Computed values

Task: estimate the PW91 result for TiTa2Si6 in C222, orthorhombic.
Answer: cell volume 262.6 Å³ and number of formula units Z 2

Task: estimate the PBE+D3(BJ) result for Sn2SSe3 in Pm, monoclinic.
Answer: unit cell volume 148.2 Å³ and number of formula units Z 1

Q: What does MACE-MPA-0 (machine-learned potential) give for MgHgS2 in R-3m?
A: The unit-cell volume (hexagonal axes) is 300.4 Å³ and the number of formula units Z is 3.

Q: What does SCAN+rVV10 give for CaH2 in P42/mnm?
A: The conventional cell volume (Z = 2) is 93.27 Å³.

Task: estimate the HSE result for cubic CsClO4.
Answer: unit cell volume 521.3 Å³, number of formula units Z 4 and volume per atom 21.72 Å³

Q: What does HSE give for Ca2HgO3 in P-3m1, trigonal?
A: The conventional cell volume is 84.10 Å³ and the number of formula units Z is 1.

Task: estimate the AM05 result for In in I4/mmm.
Answer: unit-cell volume 51.73 Å³, number of atoms in the cell 2 and volume per atom 25.86 Å³

Task: estimate the HSE result for YZrCu2Ge2 in P-6m2, hexagonal.
Answer: cell volume V (6 atoms) 106.7 Å³

Q: What does HSE give for Li3Te2 in P-3m1?
A: The unit-cell volume is 115.6 Å³ and the number of atoms in the cell is 5.

Task: estimate the r²SCAN result for Ca4Ga2SnN6 in C2/m, monoclinic.
Answer: unit-cell volume (Z = 2) 364.3 Å³ and volume per atom 14.01 Å³

Task: estimate the GGA-PBEsol result for KYSn2O6 in Amm2, orthorhombic.
Answer: unit cell volume (20 atoms) 265.4 Å³ and volume per atom 13.27 Å³

Q: What does GGA-PBEsol give for Ti5Co6Ni in Immm, orthorhombic?
A: The unit cell volume (24 atoms) is 289.3 Å³ and the volume per atom is 12.05 Å³.